Calculated properties

NiGeAs (Pmn2$_1$, No. 31) was studied in r2SCAN, where its distance to the convex hull equals 37 meV atom⁻¹, its atomization energy per atom equals 3.99 eV/atom, its D(E$_F$) equals 0.18 per eV per atom, its band-structure Sommerfeld coefficient γ$_{band}$ equals 1.26 mJ/(mol K²) and its density ρ equals 7.30 g/cm³.

Within r2SCAN, TaMnPt$_6$ (P4/mmm, No. 123) is found to have a distance to the convex hull of 12 meV atom⁻¹, an atomization energy per atom of 6.34 eV/atom, a D(E$_F$) of 0.46 per eV per atom, a band-structure Sommerfeld coefficient γ$_{band}$ of 8.64 mJ/(mol K²), a density ρ of 19.03 g/cm³ and an E$_{form}$ (SOC) of -0.661 eV/atom.